Calculated properties

[r²SCAN+rVV10] CaMnBi2 (P4/nmm): energy above hull = 0.0 meV/atom, cohesive energy = 3.21 eV/atom, states at Fermi level = 0.23 per eV per atom, unenhanced Sommerfeld coefficient = 2.16 mJ/(mol K²), density = 7.71 g/cm³, formation energy with spin-orbit coupling = -0.497 eV/atom [measured: Sommerfeld coefficient 6.8 mJ/(mol K²) (relaxation calorimetry)]
[DFT (r2SCAN)] lacunar spinel GaTa₄Se₈: energy above hull = 2 meV/atom, cohesive energy = 5.10 eV/atom, states at Fermi level = 0.56 per eV per atom, unenhanced Sommerfeld coefficient = 17.0 mJ/(mol K²), density = 8.32 g/cm³, formation energy with spin-orbit coupling = -0.881 eV/atom
[r²SCAN+rVV10] Ba₂SrInO (P4/mmm): energy above hull = 31 meV/atom, cohesive energy = 3.83 eV/atom, states at Fermi level = 0.36 per eV per atom, unenhanced Sommerfeld coefficient = 4.25 mJ/(mol K²), density = 5.26 g/cm³
[DFT (r2SCAN)] CaCo₃Ga₂ (P6/mmm): energy above hull = 123 meV/atom, cohesive energy = 3.83 eV/atom, states at Fermi level = 0.46 per eV per atom, unenhanced Sommerfeld coefficient = 6.54 mJ/(mol K²), density = 6.51 g/cm³